Crystal, Symmetry, Theory, Remark, Magnetic moment [μB per formula unit]
Cr3Ni7, C2/m, r2SCAN meta-GGA, -, 0.00
rhombohedral RaIrF6, "R-3, no. 148", r2SCAN meta-GGA, the magnetic order is undecided, 1.00
tetragonal K2HgSnTe4, "I-42m, no. 121", HSE06 hybrid DFT, -, 0.00
tetragonal TaRuPd2, "I4/mmm, no. 139", r2SCAN meta-GGA, -, 0.8
tetragonal La5Pt2In, "I4/mcm, no. 140", r2SCAN meta-GGA, -, 0.41
monoclinic PtSnS4, "P2/m, no. 10", r2SCAN+rVV10, -, 0.00
tetragonal Co2NiIn, "I4/mmm, no. 139", rVV10, another spin order may be lower, 3.19
triclinic Mn2VB4, "P1, no. 1", DFT (PBEsol), another spin order may be lower, 2.19
Lu2TiCo3, P2/m, r2SCAN meta-GGA, doubtful; another spin order may be lower, 1.59
Cu3Au-type VPt3, -, DFT-LDA, doubtful, 1.25
monoclinic SnGe2F8, "P2_1/c, no. 14", r2SCAN+rVV10, -, 0.00
orthorhombic NdFeO3, -, HSE06 hybrid DFT, 4f moments left out, 0.00
Sr4MoWCr2O12, I4/mmm, DFT-LDA, not the ground state, 4.04
trigonal HfVI6, "P-31m, no. 162", v2-sregTM, not the ground state, 3.00
rhombohedral Ti4GaC3Bi, "R3m, no. 160", r2SCAN meta-GGA, -, 0.00
monoclinic KVO2, "C2/m, no. 12", r2SCAN meta-GGA, -, 0.00
monoclinic Ca4Co3O10, "P2_1/c, no. 14", r2SCAN meta-GGA, the magnetic order is undecided, 3.00
monoclinic Na2AgGdBr6, "C2, no. 5", r2SCAN+rVV10, -, 7.0
Pd6SnBi2, I4mm, r2SCAN meta-GGA, -, 0.00
cubic Fe2O3, "Ia-3, no. 206", LAK, other calculations of this phase find no net moment, 10.0
monoclinic Bi2WO7, "C2, no. 5", r2SCAN+rVV10, -, 0.00
orthorhombic FeIr2B, "Pnma, no. 62", r2SCAN meta-GGA, the magnetic order is undecided, 0.00
rhombohedral MgPd2In2Sn, "R3m, no. 160", r2SCAN meta-GGA, -, 0.00
MoMn4SiC, Cmc21, DFT (PBE), -, 2.37